First-principles data

crystal; symmetry; system; theory; result
orthorhombic La₃SiN; Pnma, #62; -; r²SCAN+rVV10; "La–N nearest-neighbor distance 2.54 Å; La–Si nearest-neighbor distance 3.10 Å"
triclinic Zn₂Cr₅(PO₄)₆; P1̄, #2; -; r²SCAN+U; "P–O nearest-neighbor distance 1.49 Å; Cr–O nearest-neighbor distance 1.89 Å; Zn–O nearest-neighbor distance 1.92 Å"
orthorhombic CoTiTe₂; Cmce, #64; -; r²SCAN+rVV10; "3d-projected local density of states at the Fermi level per eV per cobalt atom 0.29; 3d-projected local density of states at the Fermi level per eV per titanium atom 0.31; 5s-projected local density of states at the Fermi level per eV per tellurium atom 0.004; 5p-projected local density of states at the Fermi level per eV per tellurium atom 0.091"
monoclinic La₂ScAlO₆; P2₁/c, #14; vacant oxygen site, atomic position 4e: 0.19, 0.01, 0.26; r²SCAN with HSE06 band edges; "transition level ε(+2/+1) measured from the VBM 3.25 eV; transition level ε(+2/+1) measured down from the CBM 2.66 eV; transition level ε(+1/0) measured from the VBM 4.09 eV; transition level ε(+1/0) measured down from the CBM 1.82 eV; transition level ε(0/−1) measured from the VBM 5.45 eV; transition level ε(0/−1) measured down from the CBM 0.46 eV"